Calculated properties

WC gives rock-salt VN in Fm-3m a conventional cell volume of 68.57 Å³ and a number of formula units Z of 4. r²SCAN gives the Ti-Fe compound Ti3Fe2 in P4/mmm a conventional cell volume of 135.3 Å³ and a number of atoms in the cell of 10. PBE predicts that Ba2LaCu2TlO7 in Pmm2 has a conventional cell volume of 202.1 Å³ and a number of atoms in the cell of 13. LDA predicts that magnesium mercury zinc telluride (MgHg2ZnTe4) in I-42m has a conventional cell volume of 510.9 Å³ and a number of formula units Z of 2.